Simulation summary

SiGe (P-6m2)
functional: PET-OMAD-S (machine-learned potential)
cell volume V: 169.7 Å³
number of atoms in the cell: 8

Zn4BeSi2O8(O2) (P21)
functional: r²SCAN
cell volume V (Z = 2): 384.5 Å³

TlInSe (P21/m)
functional: PBEsol
cell volume V: 178.7 Å³
number of formula units Z: 2

corundum-type titanium(III) oxide (R-3c)
functional: PBE
cell volume V (hexagonal axes, Z = 6): 315.6 Å³

YGe2 (Fddd)
functional: r²SCAN
cell volume V: 520.4 Å³
number of formula units Z: 8

MgCd2STe2 (Cm)
functional: PET-OMAD-S (machine-learned potential)
cell volume V: 363.3 Å³
number of atoms in the cell: 12

Bi2SeS2 (R-3m)
functional: r2SCAN+rVV10
cell volume V (hexagonal axes, Z = 3): 407.9 Å³

ZrWSn2S8 (C2/m)
functional: LDA
cell volume V (Z = 2): 521.8 Å³

Cu3Au-type Cu3Pt
functional: MS2
cell volume V (Z = 1): 49.23 Å³

Li3AgF6 (R3)
functional: r²SCAN
cell volume V (hexagonal axes, Z = 3): 309.4 Å³

LaPd2Cd (R-3m)
functional: PBEsol
cell volume V (hexagonal axes): 256.0 Å³
number of formula units Z: 3
volume per atom: 21.33 Å³

stannite-type Cu2CdSiTe4
functional: HSE06
cell volume V: 452.3 Å³
number of formula units Z: 2
volume per atom: 28.27 Å³

LiZr3In4 (I4/mmm)
functional: PBEsol
cell volume V: 332.0 Å³
number of formula units Z: 2

ZnCd4S3Se2 (Immm)
functional: PBEsol
cell volume V: 397.6 Å³
number of atoms in the cell: 20

Cu2PdO3 (C2/c)
functional: r²SCAN
cell volume V (Z = 4): 271.4 Å³

titanium diselenide (TiSe2) (P63/mmc)
functional: HSE06+D3
cell volume V: 124.8 Å³
number of formula units Z: 2

tantalum dinitride (TaN2) (P-3m1)
functional: r²SCAN
cell volume V (Z = 2): 63.84 Å³

FrLiCuPo2 (I-4m2)
functional: PET-MAD-S 1.6 (machine-learned potential)
remark: doubtful: it relaxed to a cell whose proportions differ from the given one's by over 8%
cell volume V (Z = 2): 328.2 Å³

BaCo2O3 (P2/m)
functional: r²SCAN
cell volume V: 88.22 Å³
number of atoms in the cell: 6

Cd4HgSe5 (Imm2)
functional: PBEsol
cell volume V (20 atoms): 565.4 Å³
volume per atom: 28.27 Å³

WAl (R-3m)
functional: PET-MAD-S 1.6 (machine-learned potential)
cell volume V (hexagonal axes): 91.47 Å³
number of atoms in the cell: 6
volume per atom: 15.24 Å³

Y3Sb2Se (C2/m)
functional: LDA
cell volume V: 314.2 Å³
number of formula units Z: 2
volume per atom: 26.19 Å³

NaCuSnTe2 (Pnma)
functional: r2SCAN+rVV10
cell volume V: 577.8 Å³
number of atoms in the cell: 20

TlScSe2 (R-3m)
functional: r²SCAN
cell volume V (hexagonal axes, 12 atoms): 313.8 Å³